Na2H2ClF3 (Pm) | hybrid DFT (HSE06) | volume of the unit cell 120.1 Å³ | number of atoms in the cell 8
In2Ga2AlAs3P2 (Cm) | r2SCAN+D3(BJ) | volume of the conventional unit cell 470.4 Å³ | number of formula units Z 2 | volume per atom 23.52 Å³
YTaN2O (Ima2, no. 46) | DFT (PBEsol) | volume of the conventional unit cell 244.3 Å³ | number of formula units Z 4
MoWO4 (Pc, no. 7) | DFT (PBE) | volume of the conventional unit cell (12 atoms) 123.8 Å³ | volume per atom 10.32 Å³
rock salt AgCl (Fm-3m, no. 225) | DFT (PBE) | volume of the unit cell (8 atoms) 177.2 Å³ | volume per atom 22.15 Å³
Y2TiCrO7 (Cmc2_1, no. 36) | PBE+U | unit cell volume (44 atoms) 524.5 Å³
CaIn2Ir4Ge4 (I-42m, no. 121) | DFT (r2SCAN) | unit-cell volume 417.1 Å³ | number of atoms in the cell 22 | volume per atom 18.96 Å³
La5BiS4 (C2/m, no. 12) | r2SCAN+rVV10 | unit cell volume 546.4 Å³ | number of formula units Z 2 | volume per atom 27.32 Å³
L12 TiIr3 (Pm-3m) | DFT (r2SCAN) | unit-cell volume (4 atoms) 57.08 Å³ | volume per atom 14.27 Å³
cubic CsPbF3 | DFT (PBEsol) | volume of the conventional unit cell 111.6 Å³ | number of atoms in the cell 5
ZnCd3Se4 (P-43m, no. 215) | PET-OMAD-S (machine-learned potential) | volume of the unit cell 212.8 Å³ | number of formula units Z 1
Hf2GeSi (Pmma, no. 51) | DFT (r2SCAN) | unit cell volume 139.7 Å³ | number of atoms in the cell 8 | volume per atom 17.46 Å³
ScB4 (P4/mbm, no. 127) | DFT (r2SCAN) | unit cell volume 187.6 Å³ | number of atoms in the cell 20 | volume per atom 9.382 Å³
SnCuGe (F-43m) | DFT (PBEsol) | unit cell volume (12 atoms) 231.0 Å³
CCl4 (Cmc21) | r2SCAN+D3(BJ) | unit cell volume 510.3 Å³ | number of atoms in the cell 20
Sc2IrO5 (C2/c, no. 15) | DFT (r2SCAN) | volume of the conventional unit cell (Z = 4) 356.8 Å³